Computed values

We ran GFN1-xTB (tight binding) on wurtzite AlP and found that its unit cell volume is 86.07 Å³ and its number of formula units Z is 2.
When RbTlTe (space group Pnma) is calculated with PET-MAD-S 1.6 (machine-learned potential), the unit cell volume is 508.7 Å³ and the number of atoms in the cell is 12.